When Nb2CuSn (P4/mmm) is calculated with r²SCAN, the N(E_F) is 0.42 per eV per atom.
When Sc8IrAu2 intermetallic (#12) is calculated with r²SCAN, the N(E_F) is 0.36 per eV per atom.
When Ca2Pt3Au4 intermetallic (#69) is calculated with r²SCAN, the N(E_F) is 0.28 per eV per atom.
We ran r²SCAN on the hafnium cobalt silicide Hf2CoSi2 (#12) and found that its N(E_F) is 0.33 per eV per atom.
When Co2NiRh intermetallic (#119) is calculated with r²SCAN, the N(E_F) is 0.71 per eV per atom.
When ZrNi8Au3 intermetallic (#160) is calculated with r²SCAN, the N(E_F) is 0.71 per eV per atom.
When the molybdenum cobalt phosphide MoCoP (#189) is calculated with r²SCAN, the N(E_F) is 0.51 per eV per atom.
When the tantalum platinum sulfide Ta2PtS6 (#12) is calculated with r2SCAN+rVV10, the N(E_F) is 0.11 per eV per atom.
When Mg5Pd3Ag intermetallic (#193) is calculated with r²SCAN, the N(E_F) is 0.33 per eV per atom.
We ran r²SCAN on Mg2Rh3Zn (Cmmm) and found that its N(E_F) is 0.48 per eV per atom.
We ran r²SCAN on SrLaPt10 intermetallic (#47) and found that its N(E_F) is 0.64 per eV per atom.
We ran r²SCAN on the europium ruthenium phosphide EuRu2P2 (#139) and found that its N(E_F) is 0.43 per eV per atom.
When NbRhIrIn intermetallic (#119) is calculated with r²SCAN, the N(E_F) is 0.35 per eV per atom.
We ran r²SCAN on Ti2AlO (P63/mmc) and found that its N(E_F) is 0.60 per eV per atom.
We ran r²SCAN on the vanadium molybdenum boride VMo2B2 (#127) and found that its N(E_F) is 0.49 per eV per atom.
When the magnesium nickel antimonide Mg2Ni3Sb (#166) is calculated with r²SCAN, the N(E_F) is 0.54 per eV per atom.
When ErMnSi (Pnma) is calculated with r²SCAN, the N(E_F) is 0.76 per eV per atom.
When La6CoPt2Br3 (C2/m) is calculated with r2SCAN+rVV10, the N(E_F) is 0.68 per eV per atom.
We ran r²SCAN on La6NiRhIn2 intermetallic (#2) and found that its N(E_F) is 0.78 per eV per atom.
We ran r2SCAN+rVV10 on NiFeTe2 (P-4m2) and found that its N(E_F) is 0.82 per eV per atom.
We ran r²SCAN on the calcium lanthanum nitride CaLa4N4 (#87) and found that its N(E_F) is 0.26 per eV per atom.
When Hf2PtZn (P4/mmm) is calculated with r²SCAN, the N(E_F) is 0.66 per eV per atom.
We ran r²SCAN on MnIr7 intermetallic (#225) and found that its N(E_F) is 0.73 per eV per atom.
We ran r²SCAN on the cobalt nickel arsenide Co3NiAs4 (#6) and found that its N(E_F) is 0.37 per eV per atom.
We ran r²SCAN on Mg2In3Ga4 intermetallic (#15) and found that its N(E_F) is 0.37 per eV per atom.
We ran r²SCAN on PtAl8 (I4/mmm) and found that its N(E_F) is 0.40 per eV per atom.
When Mg4AgIn2 intermetallic (#65) is calculated with r²SCAN, the N(E_F) is 0.31 per eV per atom.
We ran r²SCAN on Ni8GeSi2 (Immm) and found that its N(E_F) is 0.42 per eV per atom.
When V5Mn4Ir intermetallic (#123) is calculated with r²SCAN, the N(E_F) is 0.58 per eV per atom.
We ran r²SCAN on Sc11Pd4In9 (Cmmm) and found that its N(E_F) is 0.45 per eV per atom.
When Pd2O3 (Cmmm) is calculated with r²SCAN, the N(E_F) is 0.30 per eV per atom.
We ran r²SCAN on Ag6Zn5Ga intermetallic (#65) and found that its N(E_F) is 0.23 per eV per atom.